ZrCoGe2 in Pbam, double counting: fixed, bands: r2scan, kelvin: 600 by r2SCAN+DMFT at 600 K with a fixed double counting, paramagnetic -> DMFT bandgap Eg in the PM phase 0.0 eV, effective mass enhancement from dynamical mean-field theory 1.31, DMFT Sommerfeld coefficient Cel/T per formula unit 10.3 mJ/(mol K²), largest dynamically screened local magnetic moment along a single axis in the paramagnetic phase (DMFT) 0.27 μ_B, largest equal-time local moment along one axis in DMFT 1.42 μ_B
AlBiSe in P21/m, no. 11, [010] axis strained by +2.4%, remaining dimensions unchanged by LDA (remark: without LO-TO splitting) -> ω_max(Γ) 380 1/cm
K4ZnAs2 in R-3m, no. 166, zinc antisite on the arsenic site (ZnAs) by r2SCAN+rVV10 with HSE06 band edges -> ZPL position for electron capture by a center of charge +1 0.74 eV, E_rel (e⁻ capture at q = +1) 0.32 eV, average phonon energy for electron capture in charge state +1 16 meV, Huang–Rhys factor (lower bound) for electron capture in the +1 charge state 19.4, classical energy barrier to non-radiative electron capture by the defect in charge state +1 0.14 eV, PL peak position for radiative electron capture by the +1 charge state 0.42 eV
Pd6Au2BP in R-3, no. 148 by r2SCAN -> N(EF) 0.29 per eV per atom
Li2Mg2(SO4)3 in Pbcn, Mg on Li's site by HSE06 -> (+1/-1) transition level above the valence band 5.38 eV, (+1/-1) transition level below the conduction band 2.38 eV
GdN in Fm-3m by r2SCAN -> plasma frequency 1.14 eV, square root of the mean-square Fermi velocity 5.10 ×10⁵ m/s, interconnect figure of merit ρλ 207 ×10⁻¹⁶ Ω m², current spin polarisation P 100 %
cubic ScS(100) on a defect chalcopyrite ZnIn2Se4(100) substrate by r2SCAN+rVV10 with HSE06 band edges (remark: this method failed a lab check: a barrier's change between two metals on one substrate) -> electron barrier height 0.16 eV, hole barrier height 1.65 eV
TbPtIn in P-62m, (11-21) surface, ending in PtIn over Tb and, on the other side, ending in 2 Pt over 2 Tb by r2SCAN -> average surface energy of the two slab faces 1.17 J/m^2, average isotropic surface stress (positive = tensile) 1.3 N/m
In2GaBi in P21/m, no. 11 by r2SCAN+rVV10 -> spectral reflectance R(λ) at 450 nm 79 %, spectral reflectance R(λ) at 550 nm 80 %, spectral reflectance R(λ) at 633 nm 81 %, spectral reflectance R(λ) at 650 nm 81 %
Ti2FePtSb2 in I-42d, no. 122 by r2SCAN -> shear modulus 68.5 GPa, Young's modulus 179 GPa, negative ratio of transverse to axial strain 0.31, density 8.93 g/cc, hydrostatic bulk modulus 154 GPa, universal anisotropy factor AU 0.02
Ge2S3 in Pnma by r2SCAN+SOC (remark: The undoped crystal's own electrons and holes change the coefficient by 10 μV/K or more up to 10¹⁹ per cm³ at 600 K and up to 10¹⁹ at 900 K, and the second set's often at heavier doping and lower temperature too. Those values, of which some even have their sign reversed, hang on the gap, and on giving electrons and holes the same relaxation time. r2SCAN usually makes a gap too narrow. HSE06 gives these bands a gap of 0.99 eV) -> intrinsic Seebeck coefficient at 300 K -75 μV K⁻¹, intrinsic Seebeck coefficient at 600 K -100 μV K⁻¹, intrinsic Seebeck coefficient at 900 K -93 μV K⁻¹
ScCoRhSi2 in I-4m2 by r2SCAN (remark: metallic, and in good metals electrons carry most of the heat) -> ratio of bulk modulus to shear modulus 1.87, compressional wave velocity 6.99 km s⁻¹, transverse elastic wave velocity vt 3.90 km s⁻¹, average speed of sound 4.35 km s⁻¹, Debye temperature 531 K, amorphous limit of the lattice thermal conductivity 1.4 W m-1 K-1
Ca2ZnAl in Fm-3m, no. 225 by r2SCAN -> electron occupation of the 3d subshell per zinc atom 10, occupied Zn 3d band center relative to the Fermi level -7.15 eV, electron occupation of the 3p subshell per aluminum atom 3.4, occupied Al 3p band center relative to the Fermi level -1.15 eV
RhIrPd2 in R3m, no. 160 by r2SCAN -> colour parameter L* 88, color coordinate a* 0.00, b* 3, CIELAB chroma C* 3
ScZr2In in P4/mmm, no. 123, (111) face by r2SCAN+rVV10 -> specific surface energy 1.69 J/m^2
Rh3PdSn2 in Cmmm, no. 65 by r2SCAN -> ΔHf -0.34 eV/atom
Ti3TaFe8 in R3m, no. 160 by r2SCAN -> magnetization 1.03 T, degree of spin polarisation at the Fermi energy -10 %
GeP7 in P21/c, no. 14 by r2SCAN -> energy offset between the first and second valence bands 0.19 eV
CsV2O5 in P21/c, no. 14 by HSE06 -> calculated lowest direct bandgap 3.27 eV
ordered In0.875Al0.125As in F-43m, no. 216, carbon replacing arsenic (CAs), 16e (0.88, 0.88, 0.88), under optimal growth conditions for forming this defect by r2SCAN+rVV10 with HSE06 band edges -> formation energy for EF in the middle of the band gap 2.45 eV
K2[B(OH)3](C4H2O4) in P212121, no. 19 by r2SCAN -> shear modulus 9 GPa, Young's modulus 24 GPa
LaAsO4 in I41/a, no. 88, T = 600 K by r2SCAN -> intragrain lattice thermal conductivity along a for a grain size of 100 nm 3.0 W m-1 K-1, lattice thermal conductivity along the b axis within a single 100 nm grain 3.0 W m-1 K-1, lattice thermal conductivity along the c axis within a single 100 nm grain 2.3 W m-1 K-1
BaCaMg4Sb4 in Cmmm, 1 + 1 superlattice by PBEsol -> median of the energy distribution of optical transitions 2.594 eV
Ca16N8SF7 in P-1 by HSE06 -> ΔHf -1.95 eV/atom